Na2Sr5Cl12 [C2/m] | r2SCAN+rVV10 | Vzz at the Na nucleus -0.36 ×10²¹ V/m² | electric field gradient asymmetry η at the sodium nucleus 0.10 | magnitude of e²qQ/h at the Na site 0.909 MHz | frequency of the uppermost Na NQR line 0.455 MHz
C12H10N10Zn [P-1] | r2SCAN+rVV10 | Vzz at the Zn nucleus -1.08 ×10²¹ V/m² | electric field gradient asymmetry η at the zinc nucleus 0.85 | magnitude of e²qQ/h at the Zn site 3.19 MHz | frequency of the uppermost Zn NQR line 0.865 MHz